Simulation summary

| Compound | Symmetry | Theory | Coefficient of the T-linear term in the electronic heat capacity [mJ/(mol K²)] |
|---|---|---|---|
| tetragonal Co2NiAl | P4/mmm, tetragonal | PBEsol+DMFT | 40.92 |
| Rh3CuAl4 | Pmmm | PBEsol+DMFT | 7.384 |